At the r²SCAN+U level, SrAg2NpCl8 [P-1] shows a Np-projected spin moment magnitude from a calculation with spin-orbit coupling of 2.74 μB and a spin contribution to the total magnetic moment with SOC of 2.88 μB per formula unit.